First-principles data

Y2NiAu [Amm2] by r²SCAN => volume of the unit cell 176.6 Å³, number of formula units Z 2
nickel germanide (Ni7Ge) [P-6m2, hexagonal] by r²SCAN => unit cell volume 86.48 Å³, number of formula units Z 1
AlB2-type ScB2 [P6/mmm, hexagonal] by r²SCAN => cell volume V 30.16 Å³, number of formula units Z 1
Ga8Se5S3 [Pm] by PBE+D3(BJ) => volume of the conventional unit cell 375.8 Å³, number of formula units Z 1
rhodium silicide (RhSi) [P2_1/c, monoclinic] by vdW-DF3-opt2 => unit cell volume (8 atoms) 106.4 Å³
Ga6Te4SeS [Cm] by MACE-MPA-0+D3(BJ) (machine-learned potential) => unit cell volume 654.2 Å³, number of atoms in the cell 24
nickel cobalt selenide (NiCoSe2) [R-3m, rhombohedral] by GGA-PBEsol => unit cell volume (hexagonal axes) 204.3 Å³, number of formula units Z 3, volume per atom 17.03 Å³
Bi(CO3)(OH) [P2_12_12_1, orthorhombic] by HSE => cell volume V (28 atoms) 334.6 Å³
calcium zirconium titanium nitride (Ca3ZrTi2N6) [Pmmn, orthorhombic] by r²SCAN => unit cell volume (24 atoms) 341.3 Å³, volume per atom 14.22 Å³
Ti2FePt [P4/mmm] by mBEEF => unit cell volume (Z = 1) 55.35 Å³
Zr3CN2 [I4/mmm] by r²SCAN => unit cell volume 148.8 Å³, number of atoms in the cell 12
cubic elpasolite K2NaCrF6 by BLYP => unit-cell volume (40 atoms) 598.3 Å³